Cu3GdO3 (P2/c, no. 13) by r2SCAN -> cell volume (Z = 4) 390.3 Å³
WSe3 (P-421m) by PBE -> cell volume (Z = 4) 697.7 Å³
Hg3PbTe4 (R3m, no. 160) by PBEsol -> volume of the unit cell (hexagonal axes, Z = 3) 893.7 Å³
NbMoS2Se2 (P-6m2) by PBE+D3(BJ) -> unit cell volume (6 atoms) 114.9 Å³